Calculated properties

PET-OMat-S (machine-learned potential) run on triclinic Li4SiGeS6 in P1 finished: unit-cell volume (12 atoms) = 243.2 Å³
GGA-PBEsol run on tetragonal Al4PAsSb2 in I-42m finished: unit-cell volume (32 atoms) = 807.6 Å³
PET-OMat-S+D3(BJ) (machine-learned potential) run on h-ScN in P63/mmc finished: unit-cell volume = 53.15 Å³, number of atoms in the cell = 4, volume per atom = 13.29 Å³
GGA-PBEsol run on MoAl2 in P4/mmm finished: unit-cell volume = 56.11 Å³, number of atoms in the cell = 3
r²SCAN run on rhombohedral NaAcPo2 in R-3m finished: unit-cell volume (hexagonal axes, Z = 3) = 473.0 Å³, volume per atom = 39.42 Å³
r²SCAN run on monoclinic Ca2CuWO6 in C2/m finished: unit-cell volume = 238.7 Å³, number of formula units Z = 2
SevenNet-l3i5 (machine-learned potential) run on YZr5In6 in Immm finished: unit-cell volume (24 atoms) = 548.5 Å³
r²SCAN run on trigonal Zr6Sn2O in P-3m1 finished: unit-cell volume (Z = 1) = 180.1 Å³